DFT results

Within r²SCAN, tetragonal intermetallic Ba₂Au₄Zn₃Bi (space group P4̄m2) is found to have a Ba 5d partial density of states at the Fermi level per eV per Ba atom of 0.62, an Au 5d partial density of states at the Fermi level per eV per Au atom of 0.077, a Zn 3d partial density of states at the Fermi level per eV per Zn atom of 0.005, a Bi 6s partial density of states at the Fermi level per eV per Bi atom of 0.044 and a Bi 6p partial density of states at the Fermi level per eV per Bi atom of 0.69.

TaNbGa2 (space group Pmc21) was studied in r²SCAN, where its magnitude of e²qQ/h at the Nb site equals 21.9 MHz and its highest ν_NQR(Nb) equals 3.46 MHz.

Within r²SCAN, Bi3RuTi2O9 (space group P-3m1) is found to have a volumetric mass density of 8.618 g/cm3, a mean distance to the closest neighbouring atom of 2.054 Å, a cell parameter a of 5.532 Å, a c lattice constant of 7.034 Å and an average nearest-neighbor distance at the 6-coordinate Ti site of 1.977 Å.

Within r²SCAN+rVV10, La4SiSb2 (space group I-42d) is found to have a La-site Vzz of -6.91 ×10²¹ V/m², an EFG asymmetry (La) of 0.87, a magnitude of e²qQ/h at the La site of 34.4 MHz, a highest ν_NQR(La) of 6.79 MHz, a Si-site Vzz of 2.10 ×10²¹ V/m² and an EFG asymmetry (Si) of 0.00.

Within r²SCAN, orthorhombic intermetallic YNi₃Zn₂ (space group Cmmm) is found to have an electron-phonon resistivity at 300 K of 19.0 μΩ cm.

Within r²SCAN, Sc3MgN (space group Cm) is found to have a formation energy from the elements of -0.83 eV per atom.

Within r²SCAN, triclinic GeAs₂O₇ (space group P1̄) is found to have a conduction-band Fröhlich electron–phonon coupling constant of 1.75, an electron polaron binding energy Ep of 127 meV, a polaron effective mass m*p (electron) of 0.63 m0, a hole Fröhlich parameter αh of 6.31 and an average ħω_LO of 71 meV.

Within Stillinger-Weber (force field), trigonal zinc cadmium selenide (ZnCd₂Se₃) (space group P3m1) (uniaxial [0001] strain of -2%) is found to have a lowest Γ-point phonon frequency excluding acoustic modes (imaginary reported as negative) of 33.35 cm-1.

Within r²SCAN, orthorhombic barium phosphide (Ba₃P₄) (space group Fdd2) is found to have a non-SOC r2SCAN band gap of 0.67 eV.

cubic calcium scandium oxide (Ca₂Sc₆O) (space group Fm3̄m) was studied in GGA-PBEsol, where its formation energy from the elements equals -0.45 eV per atom.

Within r²SCAN, MgSi2 (space group R-3m) is found to have a DOS at the Fermi level of 0.24 per eV per atom.

TiPdPtZn (space group F-43m) was studied in r²SCAN, where its Re εr at 633 nm wavelength equals -1.4 and its ε″(633 nm) equals 13.

Within HSE, tetragonal lithium calcium titanium oxide (Li₂CaTiO₄) (space group I4̄2m) is found to have a calculated minimum direct band gap of 6.25 eV and a bandgap calculated with spin–orbit coupling (SOC) of 6.24 eV.

SrNb5Se8 (space group C2/m) was studied in r²SCAN, where its cell volume per atom equals 21.0 Å3/atom.

Within r²SCAN, monoclinic intermetallic Sr₂PdGa₂ (space group C2/m) is found to have a C11 of 51.1 GPa, a C12 of 34.6 GPa, a C13 of 28.6 GPa, a C22 of 53.5 GPa, a C23 of 47.4 GPa and a C33 of 71.4 GPa.

trigonal aluminum orthoarsenate (AlAsO₄) (space group P3₁21) was studied in r²SCAN (remark: signs depend on the cell's orientation), where its second-order nonlinear coefficient d11 equals 0.82 pm/V.

Within r²SCAN, PrVO4 (space group I41/amd) (remark: 4f levels left out) is found to have a fixed-lattice el-ph contribution to dE_g/dT at room temperature of -0.64 meV/K, an explicit (electron-phonon) part of the zero-point shift of Eg of -465 meV and an electron-phonon renormalization of the band gap at room temperature (fixed lattice) of -577 meV.

hexagonal Hf₃Ru₃GeAs₂ (space group P6̄2m) was studied in r²SCAN, where its interband ε2 at 0.5 eV equals 24, its interband ε2 at 0.75 eV equals 26, its interband ε2 at 1 eV equals 15, its interband ε2 at 1.25 eV equals 20, its interband ε2 at 1.5 eV equals 20 and its interband ε2 at 2 eV equals 25.

Sn on Hf's site next to interstitial N in monoclinic HfO2 (space group P21/c) was studied in PBE0, where its (3+/2+) CTL above the VBM equals 1.60 eV, its (2+/+) CTL above the VBM equals 2.39 eV, its (+/0) CTL above the VBM equals 2.74 eV, its acceptor ionization energy (0/-) equals 2.91 eV and its (-/3-) CTL above the VBM equals 4.22 eV.

monoclinic magnesium mercury selenide (MgHgSe₂) (space group Cm) was studied in r²SCAN+rVV10, where its lattice vibrational free energy at 50 K equals 24 meV atom⁻¹, its lattice vibrational free energy at 100 K equals 17 meV atom⁻¹, its lattice vibrational free energy at 298 K equals -48 meV atom⁻¹, its lattice vibrational free energy at 600 K equals -208 meV atom⁻¹ and its lattice vibrational free energy at 1000 K equals -479 meV atom⁻¹.

monoclinic zinc beryllium selenide (ZnBe₂Se₃) (space group Cc) was studied in r²SCAN, where its r2SCAN high-frequency relative permittivity equals 5.87.

Within r²SCAN + SOC, CB electrons in monoclinic indium aluminum phosphide (InAl₂P₃) (space group Cc) is found to have a 600 K Seebeck coefficient when doped to 1e+18 carriers per cubic centimeter of -558 μV/K, a 600 K Seebeck coefficient when doped to 1e+19 carriers per cubic centimeter of -363 μV/K, a 600 K Seebeck coefficient when doped to 1e+20 carriers per cubic centimeter of -184 μV/K and a 600 K Seebeck coefficient when doped to 1e+21 carriers per cubic centimeter of -60 μV/K.

tetragonal intermetallic CaPdAl₅ (space group P4/mmm) was studied in r²SCAN, where its number of electrons in occupied 4d states per Pd atom equals 9.3, its mean energy of the filled palladium 4d states measured from the Fermi level equals -4.75 eV, its number of electrons in occupied 3p states per Al atom equals 2.2 and its mean energy of the filled aluminum 3p states measured from the Fermi level equals -3.24 eV.

CB electrons in orthorhombic barium silver gold oxide (Ba₄AgAuO₆) (space group Cmcm) was studied in r²SCAN + SOC, where its 900 K Seebeck coefficient when doped to 1e+18 carriers per cubic centimeter equals -748 μV/K, its 900 K Seebeck coefficient when doped to 1e+19 carriers per cubic centimeter equals -550 μV/K, its 900 K Seebeck coefficient when doped to 1e+20 carriers per cubic centimeter equals -352 μV/K and its 900 K Seebeck coefficient when doped to 1e+21 carriers per cubic centimeter equals -152 μV/K.

Within r²SCAN, Ti6C3N2 (space group C2/m) is found to have a cell parameter a of 5.283 Å, a lattice constant b of 9.117 Å, a c lattice constant of 5.244 Å, a volumetric mass density of 4.903 g/cm3, a mean distance to the closest neighbouring atom of 2.062 Å and a β (conventional cell) of 109.6 °.

tetragonal intermetallic Ti₂Ni₂Al (space group P4₂/mnm) was studied in r²SCAN, where its cell volume per atom equals 13.8 Å3/atom.

A S vacancy defect in monoclinic BaSrGeS₄ (space group P2₁/m) (4f site at (0.5, 0.01, 0.25)) was studied in r²SCAN+rVV10 with HSE06 band edges (remark: further charges may be stable; By its imaginary polar vibration the perfect crystal would distort at 0 K, and these numbers are for the undistorted form), where its ZPL energy for electron capture by the +2 charge state equals 2.13 eV, its relaxation energy E_rel (electron capture, initial charge +2) equals 1.52 eV, its mean phonon energy of the q → q − 1 electron-capture transition with q = +2 equals 18 meV, its lower bound on the electron–phonon coupling strength (Huang–Rhys S) for electron capture at defect charge +2 equals 84.2 and its classical barrier for electron capture by multiphonon emission at a center of charge +2 equals 0.06 eV.

trigonal CsTlGeF₆ (space group P312) was studied in r²SCAN shifted to the HSE06 gap, where its ordinary refractive index at 589 nm equals 1.51 and its refractive index for 589 nm light polarised parallel to the c-axis equals 1.50.

rhombohedral barium lead uranium sulfide (Ba₃PbUS₆) (space group R3̄c) was studied in r²SCAN+rVV10, where its mean Bader atomic volume of barium equals 27.2 Å³, its mean Bader atomic volume of lead equals 27.0 Å³, its mean Bader atomic volume of uranium equals 18.8 Å³ and its mean Bader atomic volume of sulfur equals 31.6 Å³.

A (010)-oriented surface of orthorhombic intermetallic SrMg₂Au (space group Cmcm) was studied in r²SCAN, where its specific surface energy equals 0.61 J/m^2.

orthorhombic intermetallic Ag₃Sn (space group Imm2) was studied in r²SCAN (remark: metallic, and in good metals electrons carry most of the heat), where its electronic thermal conductivity κe at room temperature estimated using the Wiedemann-Franz law equals 79 W m-1 K-1, its B/G equals 3.70, its speed of longitudinal sound waves equals 3.46 km s⁻¹, its S-wave velocity VS equals 1.54 km s⁻¹, its Debye-averaged speed of sound equals 1.74 km s⁻¹, its characteristic Debye temperature Θ equals 194 K and its minimal lattice thermal conductivity (k_min) equals 0.51 W m-1 K-1.

Within r²SCAN, tetragonal sodium gallium selenide (NaGaSe₂) (space group I4̄2d) is found to have a shear modulus G of 10 GPa and a modulus of elasticity of 26 GPa.